DFT results

Within DFT (r2SCAN), Mg3HfRh4 [R-3m] is found to have a width of hyperbolic range of 0.00 eV and a mean interband ε2 from 800 to 2500 nm of 27.
orthorhombic Sn3Zn3Y2 [Pmmm, no. 47] was studied in DFT (r2SCAN), where its width of hyperbolic range equals 0.00 eV and its mean interband ε2 from 800 to 2500 nm equals 42.
Within DFT (r2SCAN), rhombohedral Hf4ScC3N2 [R-3m, no. 166] is found to have a width of hyperbolic range of 0.00 eV and a mean interband ε2 from 800 to 2500 nm of 11.
Within DFT (r2SCAN), tetragonal ZnPdY2 [P4/mmm, no. 123] is found to have a width of hyperbolic range of 0.00 eV and a mean interband ε2 from 800 to 2500 nm of 33.
tetragonal YLa4S4 [I4/m, no. 87] was studied in r2SCAN+rVV10, where its width of hyperbolic range equals 0.00 eV and its mean interband ε2 from 800 to 2500 nm equals 26.
Within DFT (r2SCAN), tetragonal Ga2Zn6Y [P4/mmm, no. 123] is found to have a width of hyperbolic range of 0.00 eV and a mean interband ε2 from 800 to 2500 nm of 47.
Within DFT (r2SCAN), orthorhombic Ni5MgB2 [Immm, no. 71] is found to have a width of hyperbolic range of 0.00 eV and a mean interband ε2 from 800 to 2500 nm of 41.
hexagonal Ni4ErB [P6/mmm, no. 191] was studied in DFT (r2SCAN), where its width of hyperbolic range equals 0.00 eV and its mean interband ε2 from 800 to 2500 nm equals 46.
Within DFT (r2SCAN), monoclinic GaAgBa2 [P21/m, no. 11] is found to have a width of hyperbolic range of 0.00 eV and a mean interband ε2 from 800 to 2500 nm of 30.
tetragonal Pt3RhCa2Si4 [P-4m2, no. 115] was studied in DFT (r2SCAN), where its width of hyperbolic range equals 0.21 eV and its mean interband ε2 from 800 to 2500 nm equals 43.
Within DFT (r2SCAN), orthorhombic Zn3La7N2 [Cmmm, no. 65] is found to have a width of hyperbolic range of 0.00 eV and a mean interband ε2 from 800 to 2500 nm of 37.
rhombohedral Al3CuRh4 [R-3m, no. 166] was studied in DFT (r2SCAN), where its width of hyperbolic range equals 0.00 eV and its mean interband ε2 from 800 to 2500 nm equals 24.
Within DFT (r2SCAN), tetragonal Ti4Zr [I4/m, no. 87] is found to have a width of hyperbolic range of 0.00 eV and a mean interband ε2 from 800 to 2500 nm of 43.
Within DFT (r2SCAN), orthorhombic In4Ba3Ge4 [Immm, no. 71] is found to have a width of hyperbolic range of 0.00 eV and a mean interband ε2 from 800 to 2500 nm of 34.
Within DFT (r2SCAN), monoclinic Ga3CuSc3 [C2/m, no. 12] is found to have a width of hyperbolic range of 0.00 eV and a mean interband ε2 from 800 to 2500 nm of 39.
monoclinic Al4Zn3Ag [C2/m, no. 12] was studied in DFT (r2SCAN), where its width of hyperbolic range equals 0.00 eV and its mean interband ε2 from 800 to 2500 nm equals 82.
rhombohedral AuPt8Sr3 [R3m, no. 160] was studied in DFT (r2SCAN), where its width of hyperbolic range equals 0.00 eV and its mean interband ε2 from 800 to 2500 nm equals 34.
Within DFT (r2SCAN), orthorhombic Ir6TaSc5 [Immm, no. 71] is found to have a width of hyperbolic range of 0.00 eV and a mean interband ε2 from 800 to 2500 nm of 30.
tetragonal AgRh2Zr3 [P4/mmm, no. 123] was studied in DFT (r2SCAN), where its width of hyperbolic range equals 0.00 eV and its mean interband ε2 from 800 to 2500 nm equals 48.
Within DFT (r2SCAN), monoclinic AlNi2Y2 [C2/c, no. 15] is found to have a width of hyperbolic range of 0.00 eV and a mean interband ε2 from 800 to 2500 nm of 44.
Within DFT (r2SCAN), Y4NiRh3 [Pmmm] is found to have a width of hyperbolic range of 0.00 eV and a mean interband ε2 from 800 to 2500 nm of 32.
hexagonal InAg2La [P63/mmc, no. 194] was studied in DFT (r2SCAN), where its width of hyperbolic range equals 0.00 eV and its mean interband ε2 from 800 to 2500 nm equals 32.
orthorhombic H2I3 [Fdd2, no. 43] was studied in r2SCAN+rVV10, where its width of hyperbolic range equals 3.60 eV and its mean interband ε2 from 800 to 2500 nm equals 1.9.
orthorhombic Ga8Rh3Yb3 [Immm, no. 71] was studied in DFT (r2SCAN), where its width of hyperbolic range equals 0.00 eV and its mean interband ε2 from 800 to 2500 nm equals 44.
Within DFT (r2SCAN), orthorhombic Pd2Mg3Ba [Cmcm, no. 63] is found to have a width of hyperbolic range of 0.00 eV and a mean interband ε2 from 800 to 2500 nm of 45.